Computed values

With r2SCAN, we obtain for Ba4Sr5Ca4 in I4/m a shortest Ca–Ca distance of 3.92 Å, a shortest Sr–Ca bond length of 4.16 Å, a shortest Ba–Sr bond length of 4.21 Å and a shortest Sr–Sr distance of 4.33 Å.